{"formula": "C4F12O5Sb2", "sg": "C2/c", "case": "external pressure of 1 GPa", "xc": "r2SCAN+D3(BJ)", "longest distance from C to its first shell of neighbours [Å]": 1.340, "change in volume [%]": -7.250}
{"formula": "MoO2", "sg": "P4_2/mnm", "case": "constrained to the VO2 lattice", "xc": "r²SCAN", "lowest optical phonon at the zone centre (negative if imaginary) [cm⁻¹]": -365.0}
{"formula": "ScAl2N3", "sg": "I-4m2", "xc": "r²SCAN", "volume [Å³ per atom]": 11.7}
{"formula": "Os(0001)/andalusite-type Al2SiO5(101)", "xc": "r2SCAN+rVV10", "remark": "this method failed a lab check: a work of adhesion's change between two substrates", "work of separation [J/m²]": 1.02, "work of adhesion (at most twice the metal's surface energy) [J/m²]": 1.02, "contact angle [degrees]": 136}
{"formula": "VMoCrMn", "sg": "F-43m", "xc": "r²SCAN", "colour CIELAB (L*)": 81, "colour CIELAB (a*)": 0.00, "colour CIELAB (b*)": -1, "colour CIELAB (C*)": 1}
{"formula": "P-31m SrSb2O6(11-20) with a Pnnm OsAs2(010) overlayer", "xc": "r2SCAN+rVV10", "work of separation [J/m²]": 1.87, "shortest distance across [Å]": 2.20, "interface dipole [eV]": -0.11}
{"formula": "non-crystalline Si50H27N13B10 (density 1.971 g/cm³)", "xc": "r2SCAN+rVV10", "remark": "a learned potential made the glass; this method failed its lab check; its conductivities tend to be low", "Allen-Feldman thermal conductivity (600 K) [W/(m K)]": 0.607}
{"formula": "Ni5Zn4", "sg": "I4/mmm", "xc": "r²SCAN", "field gradient Vzz (Zn) [×10²¹ V/m²]": 2.54, "field gradient's asymmetry (Zn)": 0.86, "quadrupole coupling size (Zn) [MHz]": 7.48, "highest NQR line (Zn) [MHz]": 2.03}
{"formula": "Pb2MnAlO2(BO3)2", "sg": "P21/c", "xc": "r2SCAN+U", "electrons per atom (filled shells, Pb 6s)": 1.8, "band centre from the valence band top (filled shells, Pb 6s) [eV]": -6.40, "electrons per atom (filled shells, Pb 6p)": 1.0, "band centre from the valence band top (filled shells, Pb 6p) [eV]": -3.75, "electrons per atom (filled shells, Mn 3d)": 4.9, "band centre from the valence band top (filled shells, Mn 3d) [eV]": -3.80}
{"formula": "SrCu4Au8", "sg": "I4/mmm", "xc": "r²SCAN", "unscreened plasma energy of free electrons [eV]": 5.10, "least unscreened plasma energy over polarisations [eV]": 4.40, "plasmonic quality −ε1/ε2 at 633 nm": 1.0, "sunlight absorbed by an opaque piece [%]": 28, "daylight through a 10 nm film [%]": 37, "width of hyperbolic range [eV]": 0.00}
{"formula": "SrAg2SiSe3S", "sg": "P1", "xc": "r2SCAN+rVV10", "volume [Å³ per atom]": 23.8}
{"formula": "SrAs2O6", "sg": "P-31m", "case": "at 600 K", "xc": "r²SCAN", "median speed (heat carriers along the worst direction) [km/s]": 2.1, "median lifetime (heat carriers along the worst direction) [ps]": 6.0}
{"formula": "Ni4B3", "sg": "Pnma", "xc": "r²SCAN", "electrons per atom (filled shells, Ni 3d)": 8.7, "band centre from the Fermi level (filled shells, Ni 3d) [eV]": -2.83, "electrons per atom (filled shells, B 2p)": 2.7, "band centre from the Fermi level (filled shells, B 2p) [eV]": -5.65}
{"formula": "TaVPt6", "sg": "P4/mmm", "xc": "r²SCAN", "site moments (Ta) [μB]": 0.08, "site moments (V) [μB]": 1.99}
{"formula": "ScTiRuFe", "sg": "F-43m", "xc": "GGA-PBEsol", "remark": "without LO-TO splitting", "highest zone-center phonon frequency [cm⁻¹]": 288}
{"formula": "Sc6TaO12", "sg": "R-3", "xc": "r²SCAN", "nearest neighbours (Ta–O) [Å]": 1.98, "nearest neighbours (Sc–O) [Å]": 2.05}